DFT results

r²SCAN gives Li2PO2N in Cmc21 (gap: HSE06, wavelength: 589, thickness: 500) a theoretical Kane parameter Ep for the transition across the lowest direct bandgap of 0.00 eV. r²SCAN predicts that potassium azide in C2/m (gap: HSE06, wavelength: 589, thickness: 500) has a theoretical Kane parameter Ep for the transition across the lowest direct bandgap of 0.08 eV.